compound	space group	method	result
In3GaTe4	R3m	HSE06+D3(BJ)	unit cell volume (hexagonal axes, 24 atoms) 777.4 Å³
YGaInN3	P3m1, #156	r²SCAN+rVV10	unit cell volume (6 atoms) 72.68 Å³; volume per atom 12.11 Å³
VFe	R-3m, #166	PET-OMat-S (machine-learned potential)	volume of the conventional unit cell (hexagonal axes, 6 atoms) 71.49 Å³; volume per atom 11.91 Å³
HfGeS4	P2/m	r²SCAN+rVV10	volume of the unit cell 274.9 Å³; number of atoms in the cell 12; volume per atom 22.91 Å³
GaN	P63/mmc	rev-vdW-DF2	cell volume (4 atoms) 63.03 Å³
ScSe3	P21/m, #11	rev-vdW-DF2	cell volume V (8 atoms) 185.4 Å³
MgYPdSi2	F222, #22	WC	conventional cell volume (20 atoms) 353.7 Å³
W4Nb2C3Si3	P3m1, #156	PBEsol	cell volume (Z = 1) 152.9 Å³
zinc-blende ZnSe	F-43m	r2SCAN	conventional cell volume (Z = 4) 181.9 Å³
Ti4Ir2N3	R-3m, #166	r2SCAN	conventional cell volume (hexagonal axes) 312.1 Å³; number of formula units Z 3; volume per atom 11.56 Å³
PdNi2Sn	P4/mmm, #123	PET-OMat-S (machine-learned potential)	unit cell volume 56.66 Å³; number of formula units Z 1
CdBe4Te5	I-4m2	PBEsol	volume of the unit cell 483.4 Å³; number of atoms in the cell 20; volume per atom 24.17 Å³